| Compound | Method | Remark | Phonon thermal conductivity at 300 K [W/m-K] |
|---|---|---|---|
| melt-quenched amorphous W68Co12Zr8Si12 | DFT-r2SCAN | a learned potential made the glass; this method failed its lab check | 0.52 |